DFT results

According to r2SCAN+rVV10, Cu2CdSnS4 in I-4 has a conventional cell volume (16 atoms) of 334.6 Å³ and a volume per atom of 20.91 Å³. According to PET-OMat-S (machine-learned potential), As1 Be1 Li1 in P4/nmm, no. 129 has a volume of the unit cell of 86.82 Å³, a number of atoms in the cell of 6 and a volume per atom of 14.47 Å³. At the DFT (r2SCAN) level, Si2 Sn1 in P3m1, no. 156 shows a unit-cell volume of 296.8 Å³ and a number of formula units Z of 4. According to r2SCAN+D3(BJ)-ATM, sodium monouranate in Pbam, no. 55 has a volume of the unit cell of 190.8 Å³ and a number of formula units Z of 2. At the PBE+D4 level, rutile magnesium difluoride in P4₂/mnm, no. 136 shows a unit cell volume (6 atoms) of 68.82 Å³. At the PET-OMat-S (machine-learned potential) level, Co1 Cu1 Mo1 in P4/nmm, no. 129 shows a unit-cell volume (6 atoms) of 77.11 Å³. At the DFT (PBEsol) level, In1 O6 Sr2 V1 in Fm3̄m, no. 225 shows a conventional cell volume of 502.9 Å³ and a number of atoms in the cell of 40. At the hybrid DFT (HSE06) level, Nb4Ag3AuIn4 in Imm2 shows a unit cell volume (Z = 2) of 451.1 Å³. At the DFT (PBEsol) level, K2MgZrSe3S in P1 shows a unit-cell volume (Z = 2) of 397.5 Å³. According to r2SCAN+D3(BJ), Pt1 Se4 Sn1 Te4 Zr2 in Cm, no. 8 has a cell volume V of 666.7 Å³, a number of atoms in the cell of 24 and a volume per atom of 27.78 Å³. At the SevenNet-l3i5 (machine-learned potential) level, Co6 Ir1 Ni5 in Cmmm, no. 65 shows a unit-cell volume (24 atoms) of 267.2 Å³. At the r2SCAN+rVV10 level, Ag1 Au1 Br6 Rb2 in C2/m, no. 12 shows a cell volume of 610.6 Å³ and a number of formula units Z of 2. According to hybrid DFT (HSE06), Ba1 Ni2 O7 Ti2 in I4/mmm, no. 139 (remark: not the ground state) has a unit cell volume of 266.4 Å³ and a number of formula units Z of 2. According to PET-MAD-S 1.6 (machine-learned potential), rock-salt InAs in Fm-3m has a unit cell volume (Z = 4) of 183.9 Å³ and a volume per atom of 22.99 Å³. According to hybrid DFT (HSE06), Ba2SrInO in P4/mmm has a unit cell volume of 159.5 Å³ and a number of formula units Z of 1. At the SG4 level, Pd2CuZn in P-1 shows a conventional cell volume of 54.26 Å³ and a number of formula units Z of 1.